formula, method, interface energy [J/m2]
RhBi on Ge(111), r2SCAN meta-GGA, 0.07